Calculated properties

Crystal & Symmetry & Theory & Remark & Bulk/shear modulus ratio & Longitudinal wave velocity [km/s] & Shear sound velocity [km/s] & Average speed of sound [km/s] & ΘD [K] & Minimum lattice thermal conductivity [W/m·K] \\
\hline
Bi2Sb2S3 & R-3m & r²SCAN+rVV10 & - & 1.73 & 3.11 & 1.78 & 1.98 & 194 & 0.40 \\
RbCrP2O7 & P21/c & r²SCAN+U & - & 1.40 & 6.12 & 3.71 & 4.10 & 513 & 1.3 \\
C2H3CuN4 & P21/c & r²SCAN+rVV10 & - & 2.81 & 4.50 & 2.21 & 2.48 & 355 & 1.1 \\
NiMnCr2O6 & R3 & r²SCAN+U & - & 1.89 & 8.40 & 4.68 & 5.22 & 730 & 2.2 \\
Cu2InGaS4 & I-42m & DFT (r2SCAN) & - & 2.47 & 5.18 & 2.65 & 2.97 & 327 & 0.80 \\
K2Co3(SO4)3(OH)2·2H2O & Cmc21 & r²SCAN+U & - & 1.89 & 5.09 & 2.83 & 3.16 & 423 & 1.2 \\
silver hexathiohypodiphosphate (Ag2PS3) & P212121 & DFT (r2SCAN) & - & 2.46 & 3.42 & 1.76 & 1.97 & 214 & 0.51 \\
ZnSc2S4 & Pnma & DFT (r2SCAN) & - & 2.02 & 6.32 & 3.45 & 3.85 & 417 & 0.97 \\
Rb2UOs3O12 & C2 & DFT (r2SCAN) & - & 1.58 & 5.32 & 3.12 & 3.46 & 414 & 1.0 \\
Pd5Si & Cm & DFT (r2SCAN) & metallic, and in good metals electrons carry most of the heat & 3.85 & 4.51 & 1.98 & 2.23 & 272 & 0.79 \\
TiTa6Nb & Amm2 & DFT (r2SCAN) & metallic, and in good metals electrons carry most of the heat & 3.25 & 4.21 & 1.97 & 2.21 & 252 & 0.66 \\
LaPdZn & Pnma & DFT (r2SCAN) & metallic, and in good metals electrons carry most of the heat & 5.44 & 3.48 & 1.34 & 1.52 & 162 & 0.44 \\